DFT results

Crystal  Space group  Theory  Result
orthorhombic CdHg$_2$ZnTe$_4$  No. 38  r²SCAN  unit cell volume 537.5 Å³; number of formula units Z 2
monoclinic VSn$_2$S$_2$Se$_4$  No. 12  rev-vdW-DF2  volume of the conventional unit cell (18 atoms) 418.6 Å³; volume per atom 23.25 Å³
orthorhombic MgHgIn  No. 62  r²SCAN  unit-cell volume 277.2 Å³; number of formula units Z 4
monoclinic Ba$_2$Na$_4$Sn$_2$SeS$_5$Te$_2$  No. 8  PET-OMat-S+D3(BJ) (machine-learned potential)  conventional cell volume 868.6 Å³; number of atoms in the cell 32
tetragonal MgGaAl  No. 141  r²SCAN  volume of the unit cell (Z = 8) 427.9 Å³
ScCu3Ga2  P63/mmc  GGA-PBEsol  volume of the conventional unit cell 170.0 Å³; number of formula units Z 2; volume per atom 14.17 Å³
monoclinic Cs$_2$AgCoI$_2$Cl$_4$  No. 12  GGA-PBEsol  unit cell volume (Z = 2) 628.8 Å³
orthorhombic Sb(BF$_4$)F$_4$  No. 63  r2SCAN+rVV10  unit-cell volume (40 atoms) 512.8 Å³; volume per atom 12.82 Å³
trigonal GaBP$_2$  No. 156  WC  unit cell volume 62.70 Å³; number of formula units Z 1
trigonal Ti$_{11}$VSi$_6$  No. 162  r²SCAN  unit cell volume (18 atoms) 266.6 Å³
Ca2La2Rh  P4/mmm  r²SCAN  conventional cell volume 184.0 Å³; number of formula units Z 1; volume per atom 36.80 Å³
RbK(IO₃)₂  Pm  r²SCAN  unit-cell volume 182.9 Å³; number of formula units Z 1
Mn5Si3O12  Ia-3d  RPBE  unit-cell volume (160 atoms) 1760 Å³; volume per atom 11.00 Å³
triclinic HfGeSi$_2$N$_4$O$_2$  No. 1  GGA-PBE  conventional cell volume (10 atoms) 139.4 Å³
Ag4AuO4  I4/m  r²SCAN  conventional cell volume 245.7 Å³; number of atoms in the cell 18; volume per atom 13.65 Å³
rhombohedral BeCd$_3$Te$_3$Se  No. 160  GGA-PBEsol  cell volume (hexagonal axes, Z = 3) 700.2 Å³; volume per atom 29.17 Å³
La5Ge3  P63/mcm  GGA-PBE  unit cell volume (Z = 2) 489.6 Å³; volume per atom 30.60 Å³
rhombohedral HfZn$_3$Ga$_3$  No. 166  GGA-PBEsol  unit cell volume (hexagonal axes) 366.0 Å³; number of formula units Z 3
tetragonal SrAg$_2$Au$_4$  No. 139  r²SCAN  unit cell volume 284.3 Å³; number of formula units Z 2
rhombohedral NbSTe  No. 160  LDA  unit cell volume (hexagonal axes, 9 atoms) 198.4 Å³
ScYAlN3  P3m1  GGA-PBE  unit cell volume 87.12 Å³; number of formula units Z 1; volume per atom 14.52 Å³
orthorhombic AlW$_3$  No. 71  MS1  cell volume 123.2 Å³; number of formula units Z 2; volume per atom 15.39 Å³
monoclinic Ag$_3$InBr$_2$Cl$_6$  No. 12  r2SCAN+rVV10  cell volume V (Z = 2) 583.7 Å³
tetragonal Na$_5$InS$_4$  No. 122  r²SCAN  volume of the unit cell (Z = 4) 1069 Å³
rhombohedral Ta$_2$SeS$_2$  No. 160  r2SCAN+rVV10  unit-cell volume (hexagonal axes, 15 atoms) 274.9 Å³; volume per atom 18.33 Å³
cubic SrTi$_2$SnO$_6$  No. 225  r²SCAN  unit cell volume (40 atoms) 478.8 Å³; volume per atom 11.97 Å³
tetragonal AuHg$_2$InTe$_4$  No. 121  GGA-PBEsol  unit-cell volume 537.3 Å³; number of atoms in the cell 16
Zn6WTeN8  Pm  LAK  volume of the conventional unit cell 206.5 Å³; number of formula units Z 1; volume per atom 12.91 Å³
GaCrO3  Pnma  r2SCAN+U  cell volume 190.8 Å³; number of formula units Z 4
monoclinic Hg$_2$SbPO$_4$I$_2$  No. 6  vdW-DF2  cell volume V 250.1 Å³; number of formula units Z 1; volume per atom 25.01 Å³
hexagonal Ba$_3$C  No. 193  PBE+D3(BJ)  unit cell volume 356.9 Å³; number of formula units Z 2
rhombohedral LiAgFeNi$_3$O$_8$  No. 160  GGA-PBEsol  unit-cell volume (hexagonal axes, 42 atoms) 415.7 Å³; volume per atom 9.898 Å³